Formula	Symmetry	System	Functional	Remark	Result	measured
hexagonal zinc monoselenide	-	Co-for-Zn substitution (CoZn)	r2SCAN with HSE06 band edges	-	(0/-) CTL above the VBM 2.18 eV; (0/-) CTL below the CBM 0.27 eV	-
Sc8MgIr2	C2/m	-	DFT-r2SCAN	-	K$_{0}$ 65 GPa	-
ordered Mg$_{0.125}$Zn$_{0.875}$Se	No. 216	Cr-for-Mg substitution (CrMg), in the growth environment that most promotes this defect	r2SCAN with HSE06 band edges	-	defect formation energy at the valence band maximum (q = +2) -0.35 eV; defect formation energy at the valence band maximum (q = +1) -0.17 eV; defect formation energy at the valence band maximum (q = 0) 0.77 eV; defect formation energy at the valence band maximum (q = -1) 2.95 eV	-
interface of Mg0.375Hg0.625Se with zinc telluride, (110) orientation, at the in-plane lattice constant of Mg0.375Hg0.625Se	-	-	HSE06 + SOC	-	conduction band discontinuity ΔE$_{c}$ (positive if higher in the second layer) 1.678 eV; valence band discontinuity ΔE$_{v}$ (positive if higher in the first layer) -0.627 eV; calculated E$_{g}$(first layer) 0.946 eV; calculated E$_{g}$(second layer) 1.997 eV	-
wolframite-type MgWO4	P2/c	-	DFT-r2SCAN	-	percent change in lattice parameter a per 1% change in volume 0.37; per cent change in b-axis length for a unit-cell volume change of 1 per cent 0.38; percentage change in lattice constant c for a volume change of 1% 0.26	-
YGa$_{2}$	No. 191	-	DFT-PBEsol	-	K$_{0}$ 82 GPa	-
TlGdSe$_{2}$	No. 166	-	r2SCAN+rVV10	-	Tl 6s orbital occupancy per atom 1.9; occupied Tl 6s band centre relative to the VBM -4.84 eV; Tl 6p orbital occupancy per atom 0.9; Gd 5d orbital occupancy per atom 1.8; Gd 4f orbital occupancy per atom 7.1; occupied Gd 4f band centre relative to the VBM -5.26 eV	-
RbAmO$_{2}$	No. 194	-	DFT-r2SCAN	-	spin polarization P of the electric current 100 %	-
KLa2RuO6	C2/m	-	DFT-HSE06	not the ground state; without LO-TO splitting	highest optical phonon frequency at Γ 707 cm-1	-
Ba$_{2}$InAl$_{4}$Ge$_{3}$	No. 115	-	DFT-r2SCAN	-	heat of formation -0.34 eV/atom	-
α-gallium sesquioxide	-	-	DFT-HSE06	-	calculated direct gap E$_{g}$^dir 4.95 eV	smallest direct gap 5.3 eV (α (corundum))
C$_{15}$H$_{15}$N$_{5}$O$_{2}$	No. 2	-	r2SCAN+rVV10	-	energy above the convex hull 190 meV per atom; cohesive energy E$_{c}$ 5.02 eV/atom; ρ$_{calc}$ 1.43 g cm⁻³	-
V$_{6}$MoRu$_{5}$	No. 65	-	DFT-r2SCAN	-	T$_{C}$ 253 K; mean-field critical temperature 280 K; Curie–Weiss temperature 280 K; magnon bandwidth 463 meV	-
bismuth tungsten oxide	No. 36	-	DFT-r2SCAN	has imaginary modes	frequency of the most unstable phonon mode -67 cm-1; maximum phonon wavenumber 994 cm-1	-
Ca$_{3}$MgNb$_{2}$O$_{9}$	No. 14	-	DFT-r2SCAN	-	VB1–VB2 splitting 0.00 eV	-
Co3PdN	Pm-3m	(310) surface	DFT-r2SCAN	-	WF 4.41 eV	-
LaPtSb	No. 216	-	r2SCANh	-	magnetization M 0.00 μB per atom	-
nickel(IV) oxide	No. 186	-	r2SCAN+U+rVV10	-	average phonon frequency of the Ni atoms 378 cm-1; average phonon frequency of the O atoms 533 cm-1	-
FeCo$_{3}$	No. 123	-	DFT-r2SCAN	-	shortest Co–Co distance 2.46 Å; shortest Fe–Fe distance 2.47 Å	-
Ba3Si4P6	P21/m	C on P's site, site 4f at 0.29 0.0 0.18	r2SCAN with HSE06 band edges	-	zero-phonon line for electron capture in charge state 0 0.75 eV; relaxation energy for electron capture in charge state 0 0.55 eV; average phonon energy for electron capture in charge state 0 35 meV; lower bound on the Huang–Rhys factor S for electron capture in charge state 0 15.7; classical CC-diagram barrier to nonradiative electron trapping by a defect of charge 0 0.02 eV	-
NbCu$_{3}$	No. 123	-	PET-OMAD-S (machine-learned potential)	-	G$_{VRH}$ 53.26 GPa; Young's modulus (Voigt–Reuss–Hill average) 142.9 GPa; C11 208.3 GPa; C12 116.1 GPa; C13 130.5 GPa; C33 183.8 GPa	-
NaCdVO$_{4}$	No. 63	-	DFT-r2SCAN	-	bulk-to-shear modulus ratio 3.97; P-wave velocity V$_{P}$ 4.44 km s⁻¹; v$_{t}$ 1.93 km s⁻¹; average sound speed v$_{avg}$ 2.18 km s⁻¹; T$_{Debye}$ 272 K; amorphous limit of the lattice thermal conductivity 0.81 W/(m·K)	-
Fr2KYBr6	Fm-3m	-	PET-MAD-S 1.6+D3(BJ) (machine-learned potential)	-	volume 40.5 Å³/atom	-
LiSi$_{2}$BO$_{6}$	No. 4	-	DFT-r2SCAN	-	effective hole mass 25° away from the [101] direction 20 m0; m*$_{h}$,b 21 m0; effective hole mass 24° away from the [10$\bar{1}$] direction 48 m0	-
C$_{14}$H$_{13}$NO$_{4}$S	No. 2	-	r2SCAN+rVV10	-	N 2p orbital occupancy per atom 4.0; occupied N 2p band centre relative to the VBM -5.03 eV; S 3p orbital occupancy per atom 1.5; occupied S 3p band centre relative to the VBM -7.28 eV	-
Y$_{6}$Ru$_{5}$In	No. 65	-	DFT-r2SCAN	-	product of resistivity and electron mean free path along the least favourable axis 23.9 ×10⁻¹⁶ Ω m²	-
CaCu$_{2}$Al$_{3}$	No. 63	-	DFT-r2SCAN	-	mean Bader charge on calcium atoms 1.35 e; mean Bader charge on copper atoms -1.60 e; mean Bader charge on aluminum atoms 0.62 e	-
HfPd$_{6}$Pt	No. 123	-	DFT-r2SCAN	-	calculated band-gap energy (incl. SOC) 0.00 eV	-
chromium diphosphide	No. 12	hole carriers	r2SCAN + SOC	The undoped crystal's own electrons and holes change the coefficient by 10 μV/K or more up to 10²¹ per cm³ at 300 K, up to 10²¹ at 600 K and up to 10²¹ at 900 K, and the second set's often at heavier doping and lower temperature too. Those values hang on the overlap, and on giving electrons and holes the same relaxation time. r2SCAN can close a real gap. HSE06 gives these bands no gap	300 K Seebeck coefficient when doped to 1e+18 carriers per cubic centimeter 11 μV/K; 300 K Seebeck coefficient when doped to 1e+19 carriers per cubic centimeter 11 μV/K; 300 K Seebeck coefficient when doped to 1e+20 carriers per cubic centimeter 10 μV/K; 300 K Seebeck coefficient when doped to 1e+21 carriers per cubic centimeter 8 μV/K	-
W2TaNbC4	Pmmm	on the lattice of Ti2TaNbC4	DFT-r2SCAN	-	density of states within about 0.2 eV of the Fermi energy 0.397 states/eV per atom	-
IrBrCl$_{6}$	No. 15	-	r2SCAN+rVV10	-	heat of formation -0.44 eV/atom	-
Mg$_{2}$InN(11$\bar{2}$0) surface	No. 194	6.4 Å thin film	DFT-HSE06	doubtful: the cells may differ in a second way, such as a distortion that only some of them made, so their differences needn't come from the stated change	density of states within about 0.2 eV of the Fermi energy 0.200 states/eV per atom	-